Calculations on AcV3(BO3)4 (space group R3) with r2SCAN+U yield an absolute value of the spin moment μS at the V site (SOC included) of 1.52 μ_B and a total spin magnetic moment with spin-orbit coupling of 6.00 μB per formula unit.
Calculations on Ti2Pt2Ag (space group P4/mbm, no. 127) with r2SCAN meta-GGA yield an absolute value of the spin moment μS at the Ti site (SOC included) of 0.15 μ_B and a total spin magnetic moment with spin-orbit coupling of 0.35 μB per formula unit.
Calculations on URuSb (space group P-62m, no. 189) with r2SCAN meta-GGA yield an absolute value of the spin moment μS at the U site (SOC included) of 2.02 μ_B and a total spin magnetic moment with spin-orbit coupling of 2.10 μB per formula unit.
Calculations on RbNpVBr6 (space group P-31c, no. 163) with r2SCAN+U+rVV10 yield an absolute value of the spin moment μS at the Np site (SOC included) of 3.63 μ_B and an absolute value of the spin moment μS at the V site (SOC included) of 2.59 μ_B.
With r2SCAN+rVV10, we obtain for Ba6AgSe2I3 (space group C2/m, no. 12) an absolute value of the spin moment μS at the Ag site (SOC included) of 0.22 μ_B.
With r2SCAN+U+rVV10, we obtain for Tl2MnCrBr6 (space group I4/m) an absolute value of the spin moment μS at the Mn site (SOC included) of 4.50 μ_B and an absolute value of the spin moment μS at the Cr site (SOC included) of 3.59 μ_B.
Calculations on Ba3Mn2WO9 (space group P-3m1, no. 164) with r2SCAN meta-GGA yield an absolute value of the spin moment μS at the Mn site (SOC included) of 3.41 μ_B and a total spin magnetic moment with spin-orbit coupling of 8.00 μB per formula unit.
Calculations on FrCuGaF6 (space group Imma, no. 74) with r2SCAN meta-GGA yield an absolute value of the spin moment μS at the Cu site (SOC included) of 0.77 μ_B.
Calculations on Ti2VTe4 (space group C2/m, no. 12) with r2SCAN+rVV10 yield an absolute value of the spin moment μS at the Ti site (SOC included) of 0.73 μ_B, an absolute value of the spin moment μS at the V site (SOC included) of 2.38 μ_B and a total spin magnetic moment with spin-orbit coupling of 0.98 μB per formula unit.
With r2SCAN meta-GGA, we obtain for GdOs2GeSi (space group I4mm, no. 107) an absolute value of the spin moment μS at the Gd site (SOC included) of 7.08 μ_B and a total spin magnetic moment with spin-orbit coupling of 7.21 μB per formula unit.
With r2SCAN+rVV10, we obtain for BaMnSnSe4 (space group Fdd2, no. 43) an absolute value of the spin moment μS at the Mn site (SOC included) of 4.27 μ_B.
With r2SCAN meta-GGA, we obtain for Mn5Co6Sb (space group Immm, no. 71) an absolute value of the spin moment μS at the Mn site (SOC included) of 3.18 μ_B and a total spin magnetic moment with spin-orbit coupling of 22.00 μB per formula unit.
With r2SCAN+U, we obtain for Bi2MnFeO6 (space group P1, no. 1) an absolute value of the spin moment μS at the Mn site (SOC included) of 3.31 μ_B and an absolute value of the spin moment μS at the Fe site (SOC included) of 3.89 μ_B.
Calculations on AlTa4Te6Se2 (space group Imm2) with r2SCAN+rVV10 yield an absolute value of the spin moment μS at the Ta site (SOC included) of 0.14 μ_B and a total spin magnetic moment with spin-orbit coupling of 0.96 μB per formula unit.
With r2SCAN meta-GGA, we obtain for Ta4FePt (space group P4/mcc, no. 124) an absolute value of the spin moment μS at the Fe site (SOC included) of 1.39 μ_B and a total spin magnetic moment with spin-orbit coupling of 0.79 μB per formula unit.
Calculations on Ca2MnPt7P3 (space group I-4m2, no. 119) with r2SCAN meta-GGA yield an absolute value of the spin moment μS at the Mn site (SOC included) of 4.28 μ_B and a total spin magnetic moment with spin-orbit coupling of 4.73 μB per formula unit.